Computed values

We ran r²SCAN+rVV10 on NaAlO2 in Pnma and found that its V/N is 11 Å³/atom. We ran DFT-r2SCAN on Ca4PtAgAu2 in R-3m and found that its unscreened free-carrier plasma energy ħω_p is 5.64 eV, its smallest eigenvalue of the unscreened plasma frequency tensor is 5.58 eV, its position of the lowest plasmon resonance is 10.71 eV, its LSPR quality factor −ε′/ε″ (λ = 633 nm) is 0.31, its opaque-surface solar absorptance α_sol is 35 % and its fraction of daylight transmitted by a 10-nm-thick film is 40 %. We ran r²SCAN+rVV10 on K2LiBiCl6 in P21/c and found that its ⟨q_Bader⟩(K) is 0.87 e, its ⟨q_Bader⟩(Li) is 0.92 e, its ⟨q_Bader⟩(Bi) is 1.75 e and its ⟨q_Bader⟩(Cl) is -0.73 e. When LaPd4Zn6 in P-6m2 is calculated with DFT-r2SCAN, the V/N is 17 Å³/atom. We ran DFT-HSE06 on As_Se (site 1 of 3) in ordered Mg0.2Hg0.8Se in F222 (1 in 15) and found that its computed maximum gap around the Fermi energy is 0.209 eV and its computed electronic gap between occupied and empty levels is 0.000 eV. We ran DFT-r2SCAN on Ti3TaPd2 in P4/mmm and found that its DOS at EF with SOC is 0.95 per eV per atom. We ran r²SCAN+rVV10 on C2H2O4Pb in P2_12_12_1 and found that its C 2p orbital occupancy per atom is 2.0, its band center ε_2p − E_VBM of occupied C states is -6.44 eV, its O 2p orbital occupancy per atom is 4.7 and its band center ε_2p − E_VBM of occupied O states is -3.62 eV. When a β-Al0.5In0.25Ga1.25O3/β-AlxIn1−xGaO3 (x = 0.75) heterostructure on a (−201) β-Al0.5In0.25Ga1.25O3 substrate is calculated with a dielectric-dependent hybrid + spin-orbit coupling (remark: this method failed a lab check: barrier for holes), the VBO (β-Al0.5In0.25Ga1.25O3 − β-Al0.75In0.25GaO3) is 0.0981 eV.